Simulation summary

Calculations on the O_N defect in Be2PN3 [Cmc21] (Wyckoff position 8b at (0.16, 0.17, 0.38), most favourable chemical potential limit for the defect) with r2SCAN with HSE06 band edges (remark: further charges may be stable) yield a formation energy with Fermi level at valence band top (charge +1) of -1.95 eV, a formation energy with Fermi level at valence band top (charge 0) of 3.31 eV and a formation energy with Fermi level at valence band top (charge -1) of 7.90 eV. Calculations on KCaSbS4 [P21/m] with r2SCAN+rVV10 yield a formation energy of -1.15 eV/atom.